Simulation summary

Calculations on orthorhombic Sr4CoNbO8 (Cmmm, orthorhombic) with r²SCAN+U yield a nearest neighbours (Co–O) of 1.90 Å, a nearest neighbours (Nb–O) of 1.95 Å and a nearest neighbours (Sr–O) of 2.46 Å.
With HSE, we obtain for Ru4Ga4Ge4Si (Cmce) a calculated band gap of 0.48 eV.
Calculations on orthorhombic Hf (Fmm2, orthorhombic) with r²SCAN yield an interband ε2 (0.5 eV) of 69, an interband ε2 (0.75 eV) of 46, an interband ε2 (1 eV) of 46, an interband ε2 (1.25 eV) of 34, an interband ε2 (1.5 eV) of 23 and an interband ε2 (2 eV) of 17.
Calculations on rhombohedral ThB2C (R-3m, rhombohedral) with GGA-PBEsol yield a magnetic moment of 0.00 μB/atom.